Simulation summary

Compound & Symmetry & Functional & Result \\
\hline
orthorhombic LaNiNb2N4 & Cmcm & r²SCAN & Bader volume averaged over La sites 16.7 Å^3; Bader volume averaged over Ni sites 9.3 Å^3; Bader volume averaged over Nb sites 10.8 Å^3; Bader volume averaged over N sites 11.6 Å^3 \\
orthorhombic SrAuScSe3 & Pnma & r²SCAN & Bader volume averaged over Sr sites 19.0 Å^3; Bader volume averaged over Au sites 21.9 Å^3; Bader volume averaged over Sc sites 10.9 Å^3; Bader volume averaged over Se sites 31.0 Å^3 \\
Mg2PdSi & R3m & r²SCAN & Bader volume averaged over Mg sites 6.7 Å^3; Bader volume averaged over Pd sites 30.1 Å^3; Bader volume averaged over Si sites 26.8 Å^3 \\
orthorhombic La3Ag2Ga9 & Immm & r²SCAN & Bader volume averaged over La sites 22.6 Å^3; Bader volume averaged over Ag sites 21.0 Å^3; Bader volume averaged over Ga sites 19.8 Å^3 \\
TaCoGa2 & P4/mmm & r²SCAN & Bader volume averaged over Ta sites 16.4 Å^3; Bader volume averaged over Co sites 12.2 Å^3; Bader volume averaged over Ga sites 13.5 Å^3 \\
SrMgAl & Imm2 & r²SCAN & Bader volume averaged over Sr sites 22.4 Å^3; Bader volume averaged over Mg sites 16.1 Å^3; Bader volume averaged over Al sites 47.6 Å^3 \\
CaFe2O4 & Pnma & r2SCAN+U & Bader volume averaged over Ca sites 10.8 Å^3; Bader volume averaged over Fe sites 7.7 Å^3; Bader volume averaged over O sites 12.1 Å^3 \\
tetragonal Sc2Rh5AgB2 & P4/mbm & r²SCAN & Bader volume averaged over Sc sites 10.1 Å^3; Bader volume averaged over Rh sites 17.1 Å^3; Bader volume averaged over Ag sites 15.8 Å^3; Bader volume averaged over B sites 7.5 Å^3 \\
monoclinic Fe5O2F8 & P21 & r2SCAN+U & Bader volume averaged over Fe sites 9.0 Å^3; Bader volume averaged over O sites 13.8 Å^3; Bader volume averaged over F sites 12.9 Å^3 \\
Cu12Ga3Al & P4/mmm & r²SCAN & Bader volume averaged over Cu sites 12.4 Å^3; Bader volume averaged over Ga sites 12.8 Å^3; Bader volume averaged over Al sites 7.2 Å^3 \\
orthorhombic LaPtAuAl5 & Imm2 & r²SCAN & Bader volume averaged over La sites 22.7 Å^3; Bader volume averaged over Pt sites 37.5 Å^3; Bader volume averaged over Au sites 35.6 Å^3; Bader volume averaged over Al sites 11.1 Å^3 \\
rhombohedral CrMn4Rh10Ga5 & R-3m & r²SCAN & Bader volume averaged over Cr sites 9.6 Å^3; Bader volume averaged over Mn sites 10.0 Å^3; Bader volume averaged over Rh sites 16.7 Å^3; Bader volume averaged over Ga sites 11.3 Å^3 \\